DFT results

MoAu4 (space group C2/m), -1% biaxial strain in the (010) plane / DFT-PBEsol / density of states within about 0.4 eV of the Fermi level: 0.827 states/eV per atom / largest spin moment on one atom: 1.210 μB / energy relative to the unstrained cell: 1.450 meV/atom / mean in-plane stress, positive in tension: -1.424 GPa
Ca2ZnO3 (space group Cmc2_1) / DFT-r2SCAN / density: 3.65 g/cm³ / energy above competing phases: 99 meV/atom / cohesive energy: 4.94 eV/atom